DFT results

BaSrNi2O6 in Fm-3m was studied in GGA-PBEsol (remark: doubtful; another spin order may be lower), where its total magnetic moment equals 2.08 μB per formula unit.
Within r²SCAN, LaYO2 in R-3m is found to have a total magnetic moment of 0.00 μB per formula unit.